Ba2SrCaSb2O (space group Immm) by HSE06 + spin-orbit coupling → undoped Seebeck coefficient (a, 600 K) 101 μV/K, undoped Seebeck coefficient (a, 900 K) 65 μV/K, undoped Seebeck coefficient (b, 600 K) -182 μV/K, undoped Seebeck coefficient (b, 900 K) -154 μV/K, undoped Seebeck coefficient (c, 600 K) -532 μV/K, undoped Seebeck coefficient (c, 900 K) -422 μV/K
antiperovskite Ba$_3$SnO (space group #221) by HSE06 + spin-orbit coupling → undoped Seebeck coefficient (300 K) -2 μV/K, undoped Seebeck coefficient (600 K) 20 μV/K, undoped Seebeck coefficient (900 K) 28 μV/K
Ag$_4$TeO$_5$ (space group #87) by r2SCAN + spin-orbit coupling (remark: The undoped crystal's own electrons and holes change the coefficient by 10 μV/K or more up to 10¹⁹ per cm³ at 300 K, up to 10²¹ at 600 K and up to 10²¹ at 900 K, and the second set's often at heavier doping and lower temperature too. Those values, of which some even have their sign reversed, hang on the gap, and on giving electrons and holes the same relaxation time. r2SCAN usually makes a gap too narrow. HSE06 gives these bands a gap of 0.86 eV) → undoped Seebeck coefficient (a, 300 K) -179 μV/K, undoped Seebeck coefficient (a, 600 K) -126 μV/K, undoped Seebeck coefficient (a, 900 K) -119 μV/K, undoped Seebeck coefficient (c, 300 K) -167 μV/K, undoped Seebeck coefficient (c, 600 K) -116 μV/K, undoped Seebeck coefficient (c, 900 K) -100 μV/K
NaLi$_5$Sn$_4$ (space group #160) by HSE06 + spin-orbit coupling → undoped Seebeck coefficient (300 K) -9 μV/K, undoped Seebeck coefficient (600 K) -16 μV/K, undoped Seebeck coefficient (900 K) -21 μV/K
Bi$_4$SnS$_7$ (space group #164) by r2SCAN + spin-orbit coupling (remark: The undoped crystal's own electrons and holes change the coefficient by 10 μV/K or more up to 10¹⁸ per cm³ at 300 K, up to 10²⁰ at 600 K and up to 10²⁰ at 900 K, and the second set's often at heavier doping and lower temperature too. Those values, of which some even have their sign reversed, hang on the gap, and on giving electrons and holes the same relaxation time. r2SCAN usually makes a gap too narrow. HSE06 gives these bands a gap of 0.50 eV) → undoped Seebeck coefficient (a, 300 K) -299 μV/K, undoped Seebeck coefficient (a, 600 K) -154 μV/K, undoped Seebeck coefficient (a, 900 K) -121 μV/K
Ca$_3$Te$_2$S (space group #164) by HSE06 + spin-orbit coupling → undoped Seebeck coefficient (900 K) -280 μV/K
pyrite-type osmium disulfide by r2SCAN + spin-orbit coupling (remark: The undoped crystal's own electrons and holes change the coefficient by 10 μV/K or more up to 10²⁰ per cm³ at 300 K, up to 10²¹ at 600 K and up to 10²¹ at 900 K, and the second set's often at heavier doping and lower temperature too. Those values, of which some even have their sign reversed, hang on the gap, and on giving electrons and holes the same relaxation time. r2SCAN usually makes a gap too narrow. HSE06 gives these bands a gap of 0.67 eV) → undoped Seebeck coefficient (300 K) -95 μV/K, undoped Seebeck coefficient (600 K) -87 μV/K, undoped Seebeck coefficient (900 K) -85 μV/K
Cd2Sn2Sb3P (space group C2) by r2SCAN + spin-orbit coupling (remark: The undoped crystal's own electrons and holes change the coefficient by 10 μV/K or more up to 10¹⁸ per cm³ at 300 K, up to 10¹⁹ at 600 K and up to 10²⁰ at 900 K, and the second set's often at heavier doping and lower temperature too. Those values, of which some even have their sign reversed, hang on the gap, and on giving electrons and holes the same relaxation time. r2SCAN usually makes a gap too narrow. HSE06 gives these bands a gap of 0.26 eV) → undoped Seebeck coefficient (best conducting, 300 K) -70 μV/K, undoped Seebeck coefficient (best conducting, 600 K) -57 μV/K, undoped Seebeck coefficient (best conducting, 900 K) -55 μV/K, undoped Seebeck coefficient (second, 600 K) -75 μV/K, undoped Seebeck coefficient (second, 900 K) -89 μV/K
CuGaI$_4$ (space group #82) by r2SCAN + spin-orbit coupling → undoped Seebeck coefficient (900 K) -190 μV/K
IrSbS$_4$ (space group #12) by r2SCAN + spin-orbit coupling (remark: The undoped crystal's own electrons and holes change the coefficient by 10 μV/K or more up to 10¹⁸ per cm³ at 900 K, and the second set's often at heavier doping and lower temperature too. Those values hang on the gap, and on giving electrons and holes the same relaxation time. r2SCAN usually makes a gap too narrow. HSE06 gives these bands a gap of 1.78 eV) → undoped Seebeck coefficient (best conducting, 600 K) 184 μV/K, undoped Seebeck coefficient (best conducting, 900 K) 196 μV/K, undoped Seebeck coefficient (second, 600 K) -286 μV/K, undoped Seebeck coefficient (second, 900 K) -179 μV/K, undoped Seebeck coefficient (third, 600 K) -266 μV/K, undoped Seebeck coefficient (third, 900 K) -115 μV/K
Ba4SrTe5 (space group R-3m) by r2SCAN + spin-orbit coupling → undoped Seebeck coefficient (900 K) -346 μV/K
AgBiIn$_4$S$_8$ (space group #160) by r2SCAN + spin-orbit coupling (remark: The undoped crystal's own electrons and holes change the coefficient by 10 μV/K or more up to 10¹⁸ per cm³ at 300 K, up to 10¹⁹ at 600 K and up to 10²⁰ at 900 K, and the second set's often at heavier doping and lower temperature too. Those values, of which some even have their sign reversed, hang on the gap, and on giving electrons and holes the same relaxation time. r2SCAN usually makes a gap too narrow. HSE06 gives these bands a gap of 0.66 eV) → undoped Seebeck coefficient (a, 300 K) -367 μV/K, undoped Seebeck coefficient (a, 600 K) -198 μV/K, undoped Seebeck coefficient (a, 900 K) -154 μV/K, undoped Seebeck coefficient (c, 300 K) -286 μV/K, undoped Seebeck coefficient (c, 600 K) -160 μV/K, undoped Seebeck coefficient (c, 900 K) -132 μV/K
Ba$_2$ZrTaS$_6$ (space group #14) by r2SCAN + spin-orbit coupling (remark: The undoped crystal's own electrons and holes change the coefficient by 10 μV/K or more up to 10²¹ per cm³ at 300 K, up to 10²¹ at 600 K and up to 10²¹ at 900 K, and the second set's often at heavier doping and lower temperature too. Those values, of which some even have their sign reversed, hang on the overlap, and on giving electrons and holes the same relaxation time. r2SCAN can close a real gap. HSE06 gives these bands no gap) → undoped Seebeck coefficient (third, 300 K) -10 μV/K, undoped Seebeck coefficient (third, 600 K) -21 μV/K, undoped Seebeck coefficient (third, 900 K) -30 μV/K
BaZrN$_2$ (space group #129) by r2SCAN + spin-orbit coupling → undoped Seebeck coefficient (900 K) -336 μV/K
Cd$_4$TeSe$_3$ (space group #160) by HSE06 + spin-orbit coupling → undoped Seebeck coefficient (600 K) -310 μV/K, undoped Seebeck coefficient (900 K) -236 μV/K
mohite (dicopper tin trisulfide) by r2SCAN + spin-orbit coupling (remark: The undoped crystal's own electrons and holes change the coefficient by 10 μV/K or more up to 10¹⁹ per cm³ at 300 K, up to 10²⁰ at 600 K and up to 10²⁰ at 900 K, and the second set's often at heavier doping and lower temperature too. Those values, of which some even have their sign reversed, hang on the gap, and on giving electrons and holes the same relaxation time. r2SCAN usually makes a gap too narrow. HSE06 gives these bands a gap of 0.57 eV) → undoped Seebeck coefficient (300 K) -24 μV/K, undoped Seebeck coefficient (600 K) -18 μV/K, undoped Seebeck coefficient (900 K) -22 μV/K
BaAg$_2$SnSe$_2$S$_2$ (space group #5) by r2SCAN + spin-orbit coupling (remark: The undoped crystal's own electrons and holes change the coefficient by 10 μV/K or more up to 10¹⁸ per cm³ at 900 K, and the second set's often at heavier doping and lower temperature too. Those values hang on the gap, and on giving electrons and holes the same relaxation time. r2SCAN usually makes a gap too narrow. HSE06 gives these bands a gap of 1.10 eV) → undoped Seebeck coefficient (best conducting, 300 K) -308 μV/K, undoped Seebeck coefficient (best conducting, 600 K) -169 μV/K, undoped Seebeck coefficient (best conducting, 900 K) -97 μV/K, undoped Seebeck coefficient (second, 300 K) 10 μV/K, undoped Seebeck coefficient (second, 600 K) 36 μV/K, undoped Seebeck coefficient (second, 900 K) 74 μV/K
K$_2$PdP$_2$ (space group #63) by r2SCAN + spin-orbit coupling (remark: The undoped crystal's own electrons and holes change the coefficient by 10 μV/K or more up to 10¹⁸ per cm³ at 900 K, and the second set's often at heavier doping and lower temperature too. Those values hang on the gap, and on giving electrons and holes the same relaxation time. r2SCAN usually makes a gap too narrow. HSE06 gives these bands a gap of 1.77 eV) → undoped Seebeck coefficient (600 K) 406 μV/K, undoped Seebeck coefficient (900 K) 287 μV/K
strontium niobium oxynitride (SrNbO$_2$N) (space group #46) by r2SCAN + spin-orbit coupling (remark: The undoped crystal's own electrons and holes change the coefficient by 10 μV/K or more up to 10¹⁹ per cm³ at 900 K, and the second set's often at heavier doping and lower temperature too. Those values hang on the gap, and on giving electrons and holes the same relaxation time. r2SCAN usually makes a gap too narrow. HSE06 gives these bands a gap of 1.37 eV) → undoped Seebeck coefficient (a, 600 K) -54 μV/K, undoped Seebeck coefficient (a, 900 K) -30 μV/K, undoped Seebeck coefficient (b, 600 K) -522 μV/K, undoped Seebeck coefficient (b, 900 K) -382 μV/K, undoped Seebeck coefficient (c, 600 K) -515 μV/K, undoped Seebeck coefficient (c, 900 K) -678 μV/K
Tb$_2$SnS$_5$ (space group #55) by r2SCAN + spin-orbit coupling (remark: The undoped crystal's own electrons and holes change the coefficient by 10 μV/K or more up to 10¹⁹ per cm³ at 600 K and up to 10²⁰ at 900 K, and the second set's often at heavier doping and lower temperature too. Those values, of which some even have their sign reversed, hang on the gap, and on giving electrons and holes the same relaxation time. r2SCAN usually makes a gap too narrow. In the DFT code and without spin-orbit coupling, HSE06 gives these bands a gap of 0.93 eV) → undoped Seebeck coefficient (300 K) -456 μV/K, undoped Seebeck coefficient (600 K) -297 μV/K, undoped Seebeck coefficient (900 K) -244 μV/K
La2CuS4 (space group P21/c) by r2SCAN + spin-orbit coupling → undoped Seebeck coefficient (best conducting, 900 K) 54 μV/K, undoped Seebeck coefficient (second, 900 K) 483 μV/K, undoped Seebeck coefficient (third, 900 K) -281 μV/K
HgZnS$_2$ (space group #122) by HSE06 + spin-orbit coupling → undoped Seebeck coefficient (a, 900 K) -590 μV/K, undoped Seebeck coefficient (c, 900 K) -567 μV/K
γ-orthorhombic boron by r2SCAN + spin-orbit coupling → undoped Seebeck coefficient (a, 900 K) 420 μV/K, undoped Seebeck coefficient (b, 900 K) -135 μV/K, undoped Seebeck coefficient (c, 900 K) -384 μV/K
CdGaON (space group #29) by HSE06 + spin-orbit coupling → undoped Seebeck coefficient (900 K) -693 μV/K